Computed values

PBEsol predicts that CrAs2S4 in P-1 has a cell volume (Z = 1) of 132.2 Å³.

r2SCAN+rVV10 gives moncheite (PtTe2) a cell volume of 74.93 Å³, a number of atoms in the cell of 3 and a volume per atom of 24.98 Å³.

PBEsol gives Cs2MgTiTe4 (cesium magnesium titanium telluride) in I-42m a cell volume (Z = 2) of 588.6 Å³.

r2SCAN predicts that NiPCl7 in P6_3 has a cell volume (18 atoms) of 472.9 Å³.

LDA gives ilmenite CdSnO3 in R-3 a cell volume (hexagonal axes, 30 atoms) of 377.4 Å³.

r2SCAN predicts that the Mg-Mn-Ru compound MgMnRu2 in R-3m has a cell volume (hexagonal axes) of 165.6 Å³ and a number of formula units Z of 3.

PBE+D3(BJ) predicts that CuScI3Br in Cm has a cell volume of 369.9 Å³, a number of formula units Z of 2 and a volume per atom of 30.82 Å³.

r2SCANh gives Cd2SnO4 in Pbam a cell volume (Z = 2) of 175.8 Å³ and a volume per atom of 12.56 Å³.

r2SCAN predicts that KBiIr2O6 (potassium bismuth iridium oxide) in R-3 has a cell volume (hexagonal axes) of 516.3 Å³ and a number of formula units Z of 3.

optB88-vdW gives the Ta-Mo-W-Al compound TaMo3W2Al2 in I4mm a cell volume (Z = 2) of 256.3 Å³ and a volume per atom of 16.02 Å³.

r2SCAN predicts that Na2Ti2Bi2O (sodium titanium bismuth oxide) in I4/mmm has a cell volume (Z = 2) of 298.8 Å³.

MACE-MPA-0+D3(BJ) (machine-learned potential) gives KBiZr2O6 (potassium bismuth zirconium oxide) in P4/mmm a cell volume (10 atoms) of 143.7 Å³.

r2SCAN+rVV10 gives TlHo2(AsO4)3 in Fddd a cell volume of 1845 Å³ and a number of atoms in the cell of 144.

SCAN predicts that WZ AlAs has a cell volume (4 atoms) of 91.20 Å³ and a volume per atom of 22.80 Å³.

HSE06 gives CsErZnTe3 (cesium erbium zinc telluride) in Cmcm a cell volume (24 atoms) of 881.8 Å³ and a volume per atom of 36.74 Å³.

r2SCAN+rVV10 predicts that K2ReI6 (potassium rhenium iodide) in P2_1/c has a cell volume of 688.9 Å³, a number of formula units Z of 2 and a volume per atom of 38.27 Å³.

r2SCAN predicts that YPd in Cmcm has a cell volume (8 atoms) of 178.3 Å³ and a volume per atom of 22.29 Å³.

PBEsol predicts that the Y-Lu-Hf-Zr compound YLu3Hf8Zr4 in P-6m2 has a cell volume of 368.6 Å³, a number of atoms in the cell of 16 and a volume per atom of 23.04 Å³.

r2SCAN predicts that the Hf-W-Ga compound HfWGa6 in C2/m has a cell volume (16 atoms) of 252.1 Å³.

MACE-MPA-0 (machine-learned potential) gives Ag2GaBO4 in I-4 a cell volume of 187.3 Å³, a number of atoms in the cell of 16 and a volume per atom of 11.71 Å³.

r2SCAN predicts that Cs2RbKCd4Sb2As2 in P1 has a cell volume (24 atoms) of 798.8 Å³.

r2SCAN gives Mg3MoH6 (magnesium molybdenum hydride) in R-3 a cell volume (hexagonal axes) of 568.8 Å³ and a number of formula units Z of 6.

r2SCAN gives the Er-Fe-Zn compound ErFeZn2 in C2/m a cell volume (Z = 40) of 2795 Å³.

r2SCAN+rVV10 predicts that Hg3Tc2O8 (mercury technetium oxide) in P-1 has a cell volume of 228.9 Å³ and a number of formula units Z of 1.